Simulation summary

When L10 TiGa (double counting: fixed, bands: r2scan, kelvin: 600) is calculated with r2SCAN+DMFT at 600 K with a fixed double counting, paramagnetic, the charge gap of the paramagnetic DMFT solution is 0.0 eV, the DMFT quasiparticle mass enhancement m*/m_b is 1.24, the DMFT long-time local moment along one axis in the paramagnetic state, maximum over sites is 0.17 μB and the largest single-axis instantaneous local moment from dynamical mean-field theory is 1.58 μB.
When CrHfTe (P4/nmm) (double counting: fixed, bands: r2scan, kelvin: 600) is calculated with r2SCAN+DMFT at 600 K with a fixed double counting, paramagnetic, the charge gap of the paramagnetic DMFT solution is 0.0 eV, the DMFT long-time local moment along one axis in the paramagnetic state, maximum over sites is 2.38 μB and the largest single-axis instantaneous local moment from dynamical mean-field theory is 3.05 μB.
When Ce2MnN3 (Immm) (double counting: following, bands: pbesol, kelvin: 600) is calculated with PBEsol+DMFT at 600 K with no 4f levels on trivalent Ce, paramagnetic, the charge gap of the paramagnetic DMFT solution is 0.0 eV, the long-time local moment from DMFT is 3.62 μB and the equal-time local moment from DMFT is 3.78 μB.
When TcMn2B (Pnma) (double counting: fixed, bands: pbesol, kelvin: 600) is calculated with PBEsol+DMFT at 600 K with a fixed double counting, paramagnetic, the charge gap of the paramagnetic DMFT solution is 0.0 eV, the DMFT quasiparticle mass enhancement m*/m_b is 2.47, the Sommerfeld coefficient γ per formula unit from DMFT is 33.7 mJ/(mol K²), the DMFT long-time local moment along one axis in the paramagnetic state, maximum over sites is 1.19 μB and the largest single-axis instantaneous local moment from dynamical mean-field theory is 2.34 μB.